1. K4CdCl6 (space group R-3c): r2SCAN+rVV10 field gradient Vzz (Cd) -0.083 ×10²¹ V/m², field gradient's asymmetry (Cd) 0.00, field gradient Vzz (Cl) 6.03 ×10²¹ V/m², field gradient's asymmetry (Cl) 0.22, quadrupole coupling size (Cl) 11.9 MHz, highest NQR line (Cl) 6.00 MHz
2. intermetallic Ca3Al2Sn2 (space group #71): DFT (r2SCAN) field gradient Vzz (Al) -1.64 ×10²¹ V/m², field gradient's asymmetry (Al) 0.26, quadrupole coupling size (Al) 5.83 MHz, highest NQR line (Al) 1.73 MHz, field gradient Vzz (Sn) -3.38 ×10²¹ V/m², field gradient's asymmetry (Sn) 0.00